First-principles data

SrAg2GaF8 [P2/m] was studied in r²SCAN, where its magnetic moment equals 1.00 μB per formula unit. Within r²SCAN, Na2Pd5AlI2Br2 [I4/mmm] is found to have a total magnetic moment per formula unit of 0.00 μB. MgAl2S4 [Pc] was studied in r²SCAN, where its net magnetic moment equals 0.00 μB per formula unit. Within r²SCAN, LuHf2Pt3Sn2Bi [P-4m2] is found to have a total spin moment of 0.00 μB/formula unit. Within mBEEF, TiFeRhGe [F-43m] (remark: other calculations of this phase find no net moment) is found to have a net magnetic moment of 1.00 μB/formula unit. MnRh2Lu [Fm-3m] was studied in vdW-DF-C09, where its magnetic moment per formula unit equals 4.36 μB. Within HSE, BaInVF6 [P312] (remark: another spin order may be lower) is found to have a total spin moment of 2.00 μB/formula unit. Y2Ir [Pnma] was studied in r²SCAN, where its magnetic moment per formula unit equals 0.00 μB.